compound; symmetry; theory; result
MnCoBe₄; P6₃mc; DFT-r2SCAN; "volume of the unit cell 105.0 Å³; number of atoms in the cell 12"
TiSnTe₆; Pm; rVV10; "volume of the unit cell 249.7 Å³; number of atoms in the cell 8; volume per atom 31.22 Å³"
BaZn₂WN₄; I-42m; DFT (LDA); volume of the unit cell (16 atoms) 217.3 Å³
MgPt₂Si; I4/mmm; SCAN+rVV10; volume of the unit cell (Z = 2) 111.9 Å³